Simulation summary

We ran HSE06 with spin–orbit coupling on electrons in K2Al2O3F2 in C2/m and found that its Seebeck coefficient at 300 K (doping 1e+18 per cm³) is -404 μV/K, its Seebeck coefficient at 300 K (doping 1e+19 per cm³) is -213 μV/K and its Seebeck coefficient at 300 K (doping 1e+20 per cm³) is -68 μV/K.
We ran HSE06 with spin–orbit coupling on electrons in BaSe2S in P-421m and found that its Seebeck coefficient at 300 K (doping 1e+18 per cm³) is -460 μV/K, its Seebeck coefficient at 300 K (doping 1e+19 per cm³) is -266 μV/K, its Seebeck coefficient at 300 K (doping 1e+20 per cm³) is -103 μV/K and its Seebeck coefficient at 300 K (doping 1e+21 per cm³) is -38 μV/K.
We ran HSE06 with spin–orbit coupling on electrons in Ba2ZnO3 in C2/c and found that its Seebeck coefficient at 300 K (doping 1e+18 per cm³) is -375 μV/K, its Seebeck coefficient at 300 K (doping 1e+19 per cm³) is -187 μV/K and its Seebeck coefficient at 300 K (doping 1e+20 per cm³) is -56 μV/K.
When electrons in ilmenite NaSbO3 is calculated with r²SCAN with spin–orbit coupling, the Seebeck coefficient at 300 K (doping 1e+18 per cm³) is -381 μV/K, the Seebeck coefficient at 300 K (doping 1e+19 per cm³) is -193 μV/K and the Seebeck coefficient at 300 K (doping 1e+20 per cm³) is -59 μV/K.
We ran r²SCAN with spin–orbit coupling on electrons in ScInTe3 in Cmc21 (remark: The undoped crystal's own electrons and holes change the coefficient by 10 μV/K or more up to 10¹⁸ per cm³ at 600 K and up to 10¹⁹ at 900 K, and the second set's often at heavier doping and lower temperature too. Those values hang on the gap, and on giving electrons and holes the same relaxation time. r2SCAN usually makes a gap too narrow. HSE06 gives these bands a gap of 0.86 eV) and found that its Seebeck coefficient at 300 K (doping 1e+18 per cm³) is -553 μV/K, its Seebeck coefficient at 300 K (doping 1e+19 per cm³) is -355 μV/K, its Seebeck coefficient at 300 K (doping 1e+20 per cm³) is -160 μV/K and its Seebeck coefficient at 300 K (doping 1e+21 per cm³) is -35 μV/K.
When holes in NaB3H8 in Pmn21 is calculated with r²SCAN with spin–orbit coupling, the Seebeck coefficient at 300 K (doping 1e+18 per cm³) is 698 μV/K, the Seebeck coefficient at 300 K (doping 1e+19 per cm³) is 500 μV/K, the Seebeck coefficient at 300 K (doping 1e+20 per cm³) is 302 μV/K and the Seebeck coefficient at 300 K (doping 1e+21 per cm³) is 114 μV/K.
When electrons in BaAl4O7 in Pnma is calculated with HSE06 with spin–orbit coupling, the Seebeck coefficient at 300 K (doping 1e+18 per cm³) is -380 μV/K, the Seebeck coefficient at 300 K (doping 1e+19 per cm³) is -191 μV/K and the Seebeck coefficient at 300 K (doping 1e+20 per cm³) is -58 μV/K.
When holes in CsCuO in Cmcm is calculated with r²SCAN with spin–orbit coupling (remark: The undoped crystal's own electrons and holes change the coefficient by 10 μV/K or more up to 10¹⁸ per cm³ at 900 K, and the second set's often at heavier doping and lower temperature too. Those values hang on the gap, and on giving electrons and holes the same relaxation time. r2SCAN usually makes a gap too narrow. HSE06 gives these bands a gap of 2.20 eV), the Seebeck coefficient at 300 K (doping 1e+18 per cm³) is 614 μV/K, the Seebeck coefficient at 300 K (doping 1e+19 per cm³) is 416 μV/K, the Seebeck coefficient at 300 K (doping 1e+20 per cm³) is 229 μV/K and the Seebeck coefficient at 300 K (doping 1e+21 per cm³) is 80 μV/K.
When electrons in AuS in C2/m is calculated with r²SCAN with spin–orbit coupling (remark: The undoped crystal's own electrons and holes change the coefficient by 10 μV/K or more up to 10¹⁸ per cm³ at 600 K and up to 10¹⁹ at 900 K, and the second set's often at heavier doping and lower temperature too. Those values hang on the gap, and on giving electrons and holes the same relaxation time. r2SCAN usually makes a gap too narrow. HSE06 gives these bands a gap of 1.00 eV), the Seebeck coefficient at 300 K (doping 1e+18 per cm³) is -498 μV/K, the Seebeck coefficient at 300 K (doping 1e+19 per cm³) is -302 μV/K, the Seebeck coefficient at 300 K (doping 1e+20 per cm³) is -121 μV/K and the Seebeck coefficient at 300 K (doping 1e+21 per cm³) is -28 μV/K.
When holes in CsPdCl3 in Ibam is calculated with r²SCAN with spin–orbit coupling (remark: The undoped crystal's own electrons and holes change the coefficient by 10 μV/K or more up to 10¹⁸ per cm³ at 900 K, and the second set's often at heavier doping and lower temperature too. Those values hang on the gap, and on giving electrons and holes the same relaxation time. r2SCAN usually makes a gap too narrow. HSE06 gives these bands a gap of 3.05 eV; The holes are so heavy that they may hop rather than move in bands, which the calculation assumes), the Seebeck coefficient at 300 K (doping 1e+18 per cm³) is 693 μV/K, the Seebeck coefficient at 300 K (doping 1e+19 per cm³) is 494 μV/K, the Seebeck coefficient at 300 K (doping 1e+20 per cm³) is 297 μV/K and the Seebeck coefficient at 300 K (doping 1e+21 per cm³) is 108 μV/K.
We ran HSE06 with spin–orbit coupling on electrons in AgBi2S3Cl in P21/m and found that its Seebeck coefficient at 300 K (doping 1e+18 per cm³) is -402 μV/K, its Seebeck coefficient at 300 K (doping 1e+19 per cm³) is -214 μV/K, its Seebeck coefficient at 300 K (doping 1e+20 per cm³) is -93 μV/K and its Seebeck coefficient at 300 K (doping 1e+21 per cm³) is -24 μV/K.
When holes in rocksalt RbH in Fm-3m is calculated with HSE06 with spin–orbit coupling, the Seebeck coefficient at 300 K (doping 1e+18 per cm³) is 632 μV/K, the Seebeck coefficient at 300 K (doping 1e+19 per cm³) is 435 μV/K, the Seebeck coefficient at 300 K (doping 1e+20 per cm³) is 242 μV/K and the Seebeck coefficient at 300 K (doping 1e+21 per cm³) is 89 μV/K.
When electrons in ordered Zr0.5Ti0.5O2 in P1 is calculated with HSE06 with spin–orbit coupling (remark: The electrons are so heavy that they may hop rather than move in bands, which the calculation assumes), the Seebeck coefficient at 300 K (doping 1e+18 per cm³) is -729 μV/K, the Seebeck coefficient at 300 K (doping 1e+19 per cm³) is -531 μV/K, the Seebeck coefficient at 300 K (doping 1e+20 per cm³) is -332 μV/K and the Seebeck coefficient at 300 K (doping 1e+21 per cm³) is -125 μV/K.
We ran r²SCAN with spin–orbit coupling on holes in YAlC in Cmcm (remark: The undoped crystal's own electrons and holes change the coefficient by 10 μV/K or more up to 10²¹ per cm³ at 300 K, up to 10²¹ at 600 K and up to 10²¹ at 900 K, and the second set's often at heavier doping and lower temperature too. Those values, of which some even have their sign reversed, hang on the overlap, and on giving electrons and holes the same relaxation time. r2SCAN can close a real gap. HSE06 gives these bands no gap) and found that its Seebeck coefficient at 300 K (doping 1e+18 per cm³) is -9 μV/K, its Seebeck coefficient at 300 K (doping 1e+19 per cm³) is -9 μV/K, its Seebeck coefficient at 300 K (doping 1e+20 per cm³) is -10 μV/K and its Seebeck coefficient at 300 K (doping 1e+21 per cm³) is -2 μV/K.
When holes in ordered ZnTe0.2Se0.8 in R3m is calculated with HSE06 with spin–orbit coupling, the Seebeck coefficient at 300 K (doping 1e+18 per cm³) is 395 μV/K, the Seebeck coefficient at 300 K (doping 1e+19 per cm³) is 198 μV/K and the Seebeck coefficient at 300 K (doping 1e+20 per cm³) is 39 μV/K.
We ran HSE06 with spin–orbit coupling on holes in Na(C2H5O2N)(NO3) in Cc and found that its Seebeck coefficient at 300 K (doping 1e+18 per cm³) is 683 μV/K, its Seebeck coefficient at 300 K (doping 1e+19 per cm³) is 485 μV/K, its Seebeck coefficient at 300 K (doping 1e+20 per cm³) is 287 μV/K and its Seebeck coefficient at 300 K (doping 1e+21 per cm³) is 92 μV/K.